DFT results

Al2BPAs2 [P3m1] was studied in r2SCAN meta-GGA, where its unit cell volume (Z = 1) equals 114.9 Å³ and its volume per atom equals 19.14 Å³.

Within DFT (PBE), GdCrS3 [Cmcm] is found to have a unit cell volume of 375.6 Å³ and a number of formula units Z of 4.

Within DFT (PBEsol), LuCuAl [P-62m] is found to have a unit cell volume (Z = 3) of 157.8 Å³ and a volume per atom of 17.54 Å³.

MgAgAs-type ErNiSb was studied in MACE-MPA-0 (machine-learned potential), where its unit cell volume equals 253.4 Å³ and its number of formula units Z equals 4.

Within r2SCAN+rVV10, C18H8N5S2 [P2_1/m] is found to have a unit cell volume (Z = 2) of 735.2 Å³ and a volume per atom of 11.14 Å³.

NaCl-type ZnS was studied in PBE+D3(BJ), where its unit cell volume (Z = 4) equals 127.8 Å³ and its volume per atom equals 15.97 Å³.

Al4As3P [P-43m] was studied in LAK, where its unit cell volume equals 182.4 Å³ and its number of formula units Z equals 1.

AgCuBr6 [R-3] was studied in HISS, where its unit cell volume (hexagonal axes) equals 654.2 Å³ and its number of atoms in the cell equals 24.